{"formula": "K3Na2SnP3", "sg": "Cmce, #64", "case": "interstitial P (P_i)", "xc": "HSE06", "(+2/+1) CTL above the VBM [eV]": 0.20, "(+2/+1) CTL below the CBM [eV]": 1.62, "(+1/0) CTL above the VBM [eV]": 0.66, "(+1/0) CTL below the CBM [eV]": 1.17, "(0/−1) CTL above the VBM [eV]": 1.44, "(0/−1) CTL below the CBM [eV]": 0.38}
{"formula": "Cu6SnWS8", "sg": "F-43m", "case": "Co on Sn's site", "xc": "HSE06", "(0/−1) CTL above the VBM [eV]": 0.49, "(0/−1) CTL below the CBM [eV]": 1.11, "(−1/−2) CTL above the VBM [eV]": 0.96, "(−1/−2) CTL below the CBM [eV]": 0.64}
{"formula": "Bi2O2S", "sg": "Pnnm, #58", "case": "O vacancy (V_O)", "xc": "r²SCAN with HSE06 band edges", "remark": "further charges may be stable", "(+2/0) CTL above the VBM [eV]": 1.45, "(+2/0) CTL below the CBM [eV]": 0.13}
{"formula": "Na2Te2O5", "sg": "C2/c", "case": "Te vacancy, site 8f at 0.06 0.5 0.18", "xc": "HSE06", "(−2/−4) CTL above the VBM [eV]": 3.31, "(−2/−4) CTL below the CBM [eV]": 0.78}
{"formula": "Cu3PSe4", "sg": "Pmn21", "case": "N on Se's site, site 2a at 0 0.15 0.62", "xc": "HSE06", "(0/−1) CTL above the VBM [eV]": 0.04, "(0/−1) CTL below the CBM [eV]": 1.02}
{"formula": "Ge4Se3S", "sg": "P-1", "case": "F on Se's site, site 2i at 0.3 0.81 0.85", "xc": "r²SCAN+rVV10 with HSE06 band edges", "(+1/−1) CTL above the VBM [eV]": 1.02, "(+1/−1) CTL below the CBM [eV]": 0.44}
{"formula": "amorphous Si4O5N2", "case": "H on N's site, mean over sites", "xc": "r2SCAN", "remark": "the same calculation in HSE06 failed its lab check in oxides; a learned potential made the glass", "(+2/+1) CTL above the VBM [eV]": 1.36, "(+1/0) CTL above the VBM [eV]": 1.03, "(0/−1) CTL above the VBM [eV]": 3.53, "(+2/0) CTL above the VBM [eV]": 1.19}
{"formula": "Fr3Lu(PO4)2", "sg": "P-3m1, #164", "case": "Ca replacing Lu (Ca_Lu)", "xc": "HSE06", "remark": "further charges may be stable", "(0/−1) CTL above the VBM [eV]": 0.61, "(0/−1) CTL below the CBM [eV]": 5.47}
{"formula": "ordered Mg0.5Zn0.5Te", "sg": "I-42d, #122", "case": "antisite Te on the Zn sublattice (Te_Zn)", "xc": "HSE06", "remark": "further charges may be stable", "(+2/+1) CTL above the VBM [eV]": 0.31, "(+2/+1) CTL below the CBM [eV]": 2.48, "(+1/0) CTL above the VBM [eV]": 0.61, "(+1/0) CTL below the CBM [eV]": 2.18, "(0/−2) CTL above the VBM [eV]": 1.71, "(0/−2) CTL below the CBM [eV]": 1.08}
{"formula": "2H-MoS2", "sg": "P63/mmc", "case": "interstitial Li", "xc": "HSE06", "(+1/0) CTL above the VBM [eV]": 1.36, "(+1/0) CTL below the CBM [eV]": 0.09}
{"formula": "4H-SiC", "case": "F in an interstitial position paired with Cl replacing C (F_i–Cl_C)", "xc": "HSE06", "(+2/+1) CTL above the VBM [eV]": 2.25, "(+2/+1) CTL below the CBM [eV]": 0.89, "(+1/0) CTL above the VBM [eV]": 2.51, "(+1/0) CTL below the CBM [eV]": 0.63, "(0/−1) CTL above the VBM [eV]": 2.98, "(0/−1) CTL below the CBM [eV]": 0.16}
{"formula": "RhF3", "sg": "R-3c, #167", "case": "S replacing F (S_F)", "xc": "r²SCAN with HSE06 band edges", "(0/−1) CTL above the VBM [eV]": 2.85}